Formula  Symmetry  Theory  ΔHf [eV atom⁻¹]
ZrScTi2Ni8In4  I4/mmm, #139  GGA-PBEsol  -0.4
YMgScS4  Imma  r2SCAN meta-GGA  -2.1